Simulation summary

Q: What does DFT (r2SCAN) give for CsCl-type YRh?
A: The root-mean-square band velocity at EF is 5.95 10⁵ m/s, the ωp (E ∥ a) is 4.60 eV, the plasma frequency along the b axis is 4.60 eV and the plasma energy along the c direction is 4.60 eV.

Task: estimate the DFT (r2SCAN) result for ZrNbB2 (space group Amm2).
Answer: root-mean-square band velocity at EF 5.40 10⁵ m/s